DFT results

Task: estimate the r2SCAN+rVV10 result for ordered MoTe1.5Se0.5 (space group P3m1, trigonal) (at 300 K).
Answer: κ_lat 19 W m⁻¹ K⁻¹, lattice thermal conductivity κ_pure of isotopically pure material 21 W m⁻¹ K⁻¹, polycrystalline lattice thermal conductivity (100 nm grain size) 9.1 W m⁻¹ K⁻¹, lattice heat diffusivity 12 mm²/s, CV/V 1.60 MJ/(m³ K) and anharmonic phonon line width in % of frequency (heat-capacity-weighted average) 0.39

Task: estimate the r²SCAN result for the barium gallium tantalum oxide Ba4GaTaO8 (space group Cmmm, orthorhombic) (at 300 K).
Answer: κL along a 4.8 W m⁻¹ K⁻¹, LTC along the b-axis 3.6 W m⁻¹ K⁻¹ and κL,c 4.6 W m⁻¹ K⁻¹